Gd2Mn2O7 (Fd-3m), couplings: orders-hse06, transition: Curie, tesla: 5 / classical Monte Carlo in a field (on HSE06's couplings and r²SCAN+U's moments) / maximum magnetic entropy change for a field change of 5 T 14.1 J/(kg K) / volumetric ΔS_max magnitude (0–5 T) 100 mJ/(cm³ K)